We ran r²SCAN+rVV10 on Al7 Ga1 Sb8 in P3m1, #156 and found that its volume of the conventional unit cell (16 atoms) is 465.6 Å³ and its volume per atom is 29.10 Å³. We ran r2SCAN meta-GGA on CaThAu2Sb2 in P-6m2 and found that its unit cell volume is 161.3 Å³ and its number of formula units Z is 1. When As2 Fe1 V1 in Pmn2_1, #31 is calculated with DFT (PBEsol), the unit cell volume (Z = 2) is 113.5 Å³. When Nb1 O5 Ta1 in Pm, #6 is calculated with DFT (PBE), the volume of the conventional unit cell is 98.03 Å³ and the number of atoms in the cell is 7. When C18H24CuN12O10V2 in P-1, #2 is calculated with r²SCAN+rVV10, the unit cell volume is 661.3 Å³ and the number of formula units Z is 1. When xenotime-type LaPO4 is calculated with r2SCAN meta-GGA, the unit-cell volume is 331.0 Å³ and the number of atoms in the cell is 24. When CaCu2Al2 in I4/mmm is calculated with r2SCAN meta-GGA, the unit cell volume (20 atoms) is 356.4 Å³. When La1 Ni2 Y3 in C2/m, #12 is calculated with r2SCAN meta-GGA, the volume of the conventional unit cell (Z = 4) is 628.8 Å³. We ran DFT (PBEsol) on Ag9Ga2Sn in P-3m1 and found that its cell volume V is 204.2 Å³, its number of formula units Z is 1 and its volume per atom is 17.01 Å³. We ran r²SCAN+U on Cd2 O7 V2 in I4_1md, #109 and found that its volume of the conventional unit cell is 502.5 Å³ and its number of formula units Z is 4. When H1 Rb1 Sn1 in P2_1/m, #11 is calculated with PET-MAD-S 1.6 (machine-learned potential), the conventional cell volume (6 atoms) is 183.7 Å³. When Cu1 Ga1 Mg1 in I4mm, #107 is calculated with DFT (PBEsol), the conventional cell volume is 93.18 Å³ and the number of formula units Z is 2. When ScAlO3 in R32 is calculated with PET-OMAD-S+D3(BJ) (machine-learned potential), the volume of the conventional unit cell (hexagonal axes) is 296.2 Å³ and the number of atoms in the cell is 30. When LiSi2P3 in Cmc21 is calculated with r2SCAN meta-GGA, the volume of the conventional unit cell is 458.9 Å³ and the number of atoms in the cell is 24. When Sr2As2Te in I4/mmm is calculated with DFT (PBE), the unit cell volume (Z = 2) is 292.5 Å³. We ran r²SCAN+rVV10 on La1 Sb1 Si1 Zn1 in Cmcm, #63 and found that its volume of the unit cell is 729.9 Å³ and its number of atoms in the cell is 32. When Hf3Te2Se in C2/m is calculated with rev-vdW-DF2, the unit cell volume is 549.8 Å³, the number of formula units Z is 4 and the volume per atom is 22.91 Å³. When Cd1 Te2 Zn1 in R3m, #160 is calculated with r2SCAN meta-GGA, the volume of the conventional unit cell (hexagonal axes, 24 atoms) is 764.2 Å³. We ran HSE06 hybrid DFT on Ca2 N2 Ni1 in C2/m, #12 and found that its cell volume V (20 atoms) is 304.8 Å³. We ran r2SCAN meta-GGA on As3 O1 Zr4 in Cmmm, #65 and found that its unit cell volume (Z = 2) is 294.2 Å³. When Hf1 Mg1 N4 Zr2 in P4_2/mmc, #131 is calculated with r2SCAN meta-GGA, the unit cell volume (Z = 2) is 184.8 Å³. We ran PET-MAD-S 1.6 (machine-learned potential) on Li2 S2 Si1 Te2 Zn1 in C2, #5 and found that its conventional cell volume (Z = 2) is 373.9 Å³ and its volume per atom is 23.37 Å³. When Lu2 O7 Si2 in P4_32_12, #96 is calculated with SevenNet-0 (machine-learned potential), the cell volume (Z = 4) is 520.4 Å³. We ran r²SCANh on K3 N4 Na1 O12 in R3, #146 and found that its unit-cell volume (hexagonal axes) is 1744 Å³ and its number of atoms in the cell is 120.